Calculated properties

formula	symmetry	system	theory	thermoelectric power (TEP) at 600 K with doping of 1e+18 per cubic centimetre [μV/K]	thermoelectric power (TEP) at 600 K with doping of 1e+19 per cubic centimetre [μV/K]	thermoelectric power (TEP) at 600 K with doping of 1e+20 per cubic centimetre [μV/K]
rhombohedral MgAgF3	R-3c	mobile electrons	r²SCAN + SOC	-491	-296	-122